DFT results

Compound	Space group	Functional	Result
Ba2GePd6Pt	C2/m	r2SCAN meta-GGA	interband contribution to ε_2 at 0.5 eV 41; interband contribution to ε_2 at 0.75 eV 30; interband contribution to ε_2 at 1 eV 22; interband contribution to ε_2 at 1.25 eV 21; interband contribution to ε_2 at 1.5 eV 23; interband contribution to ε_2 at 2 eV 21
AlLa3	Pmmn	r2SCAN meta-GGA	interband contribution to ε_2 at 3 eV 12; interband contribution to ε_2 at 5 eV 5.1
La2RhAgBi4	P-4m2	r2SCAN+rVV10	interband contribution to ε_2 at 0.5 eV 100; interband contribution to ε_2 at 0.75 eV 55; interband contribution to ε_2 at 1 eV 24; interband contribution to ε_2 at 1.25 eV 15; interband contribution to ε_2 at 1.5 eV 12; interband contribution to ε_2 at 2 eV 14
SmSbTe	P4/nmm	r2SCAN+rVV10	interband contribution to ε_2 at 0.5 eV 7.1; interband contribution to ε_2 at 0.75 eV 10; interband contribution to ε_2 at 1 eV 9.2; interband contribution to ε_2 at 1.25 eV 15; interband contribution to ε_2 at 1.5 eV 8.8; interband contribution to ε_2 at 2 eV 5.9
Hf2SbTe2	R-3m	r2SCAN+rVV10	interband contribution to ε_2 at 3 eV 14; interband contribution to ε_2 at 5 eV 9.3
As2Ni4Sr	R-3m	r2SCAN meta-GGA	interband contribution to ε_2 at 0.5 eV 45; interband contribution to ε_2 at 0.75 eV 33; interband contribution to ε_2 at 1 eV 32; interband contribution to ε_2 at 1.25 eV 21; interband contribution to ε_2 at 1.5 eV 17; interband contribution to ε_2 at 2 eV 13
tantalum hemicarbide	Pnma	r2SCAN meta-GGA	interband contribution to ε_2 at 0.5 eV 44; interband contribution to ε_2 at 0.75 eV 38; interband contribution to ε_2 at 1 eV 33; interband contribution to ε_2 at 1.25 eV 31; interband contribution to ε_2 at 1.5 eV 27; interband contribution to ε_2 at 2 eV 23
InSb2Te4	Cmcm	r2SCAN+rVV10	interband contribution to ε_2 at 3 eV 15; interband contribution to ε_2 at 5 eV 3.7
BiGa2Pd9	P4/mmm	r2SCAN meta-GGA	interband contribution to ε_2 at 3 eV 14; interband contribution to ε_2 at 5 eV 5.4
Ca3Au2Sb2	C2/m	r2SCAN+rVV10	interband contribution to ε_2 at 0.5 eV 8.3; interband contribution to ε_2 at 0.75 eV 7.9; interband contribution to ε_2 at 1 eV 6.8; interband contribution to ε_2 at 1.25 eV 9.7; interband contribution to ε_2 at 1.5 eV 12; interband contribution to ε_2 at 2 eV 10
RhRu3Y4	Pmmm	r2SCAN meta-GGA	interband contribution to ε_2 at 0.5 eV 40; interband contribution to ε_2 at 0.75 eV 18; interband contribution to ε_2 at 1 eV 12; interband contribution to ε_2 at 1.25 eV 10; interband contribution to ε_2 at 1.5 eV 11; interband contribution to ε_2 at 2 eV 11
MgPt6Sb	P4/mmm	r2SCAN meta-GGA	interband contribution to ε_2 at 0.5 eV 19; interband contribution to ε_2 at 0.75 eV 26; interband contribution to ε_2 at 1 eV 28; interband contribution to ε_2 at 1.25 eV 36; interband contribution to ε_2 at 1.5 eV 38; interband contribution to ε_2 at 2 eV 35
Hf2NZn	Cmcm	r2SCAN meta-GGA	interband contribution to ε_2 at 3 eV 15; interband contribution to ε_2 at 5 eV 6.2
Ga4In2Zn3	Fmmm	r2SCAN meta-GGA	interband contribution to ε_2 at 0.5 eV 197; interband contribution to ε_2 at 0.75 eV 149; interband contribution to ε_2 at 1 eV 97; interband contribution to ε_2 at 1.25 eV 66; interband contribution to ε_2 at 1.5 eV 41; interband contribution to ε_2 at 2 eV 22
HfSb	P2_13	r2SCAN meta-GGA	interband contribution to ε_2 at 0.5 eV 22; interband contribution to ε_2 at 0.75 eV 16; interband contribution to ε_2 at 1 eV 15; interband contribution to ε_2 at 1.25 eV 19; interband contribution to ε_2 at 1.5 eV 18; interband contribution to ε_2 at 2 eV 18
CoZr3	Cmcm	r2SCAN meta-GGA	interband contribution to ε_2 at 3 eV 17; interband contribution to ε_2 at 5 eV 9.7
Zr5Ga2C3	R-3m	r2SCAN meta-GGA	interband contribution to ε_2 at 3 eV 13; interband contribution to ε_2 at 5 eV 10
AgScSn	P-62m	r2SCAN meta-GGA	interband contribution to ε_2 at 0.5 eV 22; interband contribution to ε_2 at 0.75 eV 22; interband contribution to ε_2 at 1 eV 30; interband contribution to ε_2 at 1.25 eV 27; interband contribution to ε_2 at 1.5 eV 23; interband contribution to ε_2 at 2 eV 23
HfIn2S3	P2_1/m	r2SCAN+rVV10	interband contribution to ε_2 at 3 eV 11; interband contribution to ε_2 at 5 eV 8.1
B10BePa2	Pbam	r2SCAN meta-GGA	interband contribution to ε_2 at 0.5 eV 56; interband contribution to ε_2 at 0.75 eV 32; interband contribution to ε_2 at 1 eV 27; interband contribution to ε_2 at 1.25 eV 23; interband contribution to ε_2 at 1.5 eV 18; interband contribution to ε_2 at 2 eV 11
AlCrTa6	Pm-3	r2SCAN meta-GGA	interband contribution to ε_2 at 3 eV 16; interband contribution to ε_2 at 5 eV 11
As2La6STe3	C2/m	r2SCAN+rVV10	interband contribution to ε_2 at 0.5 eV 37; interband contribution to ε_2 at 0.75 eV 19; interband contribution to ε_2 at 1 eV 12; interband contribution to ε_2 at 1.25 eV 4.6; interband contribution to ε_2 at 1.5 eV 2.4; interband contribution to ε_2 at 2 eV 2.0
AlCa2Si	Amm2	r2SCAN meta-GGA	interband contribution to ε_2 at 3 eV 11; interband contribution to ε_2 at 5 eV 6.1
IrPt4Rh3	I4/mmm	r2SCAN meta-GGA	interband contribution to ε_2 at 3 eV 13; interband contribution to ε_2 at 5 eV 4.0